Computed values

r2SCAN+U run on Pr2CoPtO6 [P21/c] (remark: 4f levels left out) finished: hull distance = 0.0 meV/atom, density ρ = 8.41 g/cm³, net magnetic moment excluding 4f moments = 0.00 μB per formula unit, heat of formation with spin-orbit effects included = -2.407 eV atom⁻¹